First-principles data

Q: What does r2SCAN give for Sr2Rh2Al3 in C2/m?
A: The heat of formation is -0.7 eV atom⁻¹.

Q: What does PBEsol give for Zn3STe2 in C222?
A: The heat of formation is -0.4 eV atom⁻¹.